* tetragonal NiAsO₄ in #109: PBEsol+SOC magnetic moment 0.99 μB/formula unit
* PdNi2In in P4/mmm: PBEsol+SOC (remark: another spin order may be lower) total spin moment per formula unit 0.58 μB